Computed values

Task: estimate the N12 result for Ga₃AlSb₄ (gallium aluminum antimonide) (P4̄m2).
Answer: volume of the conventional unit cell (8 atoms) 228.8 Å³

Q: What does optB88-vdW give for BiInTa₂Se₈ (bismuth indium tantalum selenide) (P2)?
A: The volume of the conventional unit cell (12 atoms) is 320.7 Å³.

Q: What does PBEsol give for Mn₆GaGe (manganese gallium germanide) (P4/mmm) (remark: not the ground state)?
A: The volume of the conventional unit cell (8 atoms) is 92.46 Å³.

Task: estimate the r2SCAN result for Zr₅B₃ (zirconium boride) (R3̄m).
Answer: volume of the conventional unit cell (hexagonal axes) 779.5 Å³ and number of atoms in the cell 48

Task: estimate the LDA result for Pb2SSe (P4/nmm).
Answer: volume of the conventional unit cell (8 atoms) 209.0 Å³

Q: What does SevenNet-l3i5 (machine-learned potential) give for Sr2YScAg4Zn4 (C2/m)?
A: The volume of the conventional unit cell is 562.6 Å³ and the number of formula units Z is 2.

Q: What does r²SCAN+rVV10 give for La4GeI5 (C2/m)?
A: The volume of the conventional unit cell is 765.2 Å³ and the number of atoms in the cell is 20.

Task: estimate the r²SCAN+rVV10 result for LiAgTe (lithium silver telluride) (F4̄3m).
Answer: volume of the conventional unit cell 282.4 Å³, number of atoms in the cell 12 and volume per atom 23.53 Å³